Calculations on La2Ni15Al2 (R-3m) with r2SCAN yield a field gradient Vzz (La) of 9.79 ×10²¹ V/m², a field gradient's asymmetry (La) of 0.00, a quadrupole coupling size (La) of 48.7 MHz, a highest NQR line (La) of 10.4 MHz, a field gradient Vzz (Al) of 0.97 ×10²¹ V/m² and a field gradient's asymmetry (Al) of 0.00.
With r²SCAN+rVV10, we obtain for the La-In-Bi compound La₂InBi (Cmcm) a field gradient Vzz (In) of -11.1 ×10²¹ V/m², a field gradient's asymmetry (In) of 0.64, a quadrupole coupling size (In) of 207 MHz, a highest NQR line (In) of 33.3 MHz, a field gradient Vzz (Bi) of -7.50 ×10²¹ V/m² and a field gradient's asymmetry (Bi) of 0.08.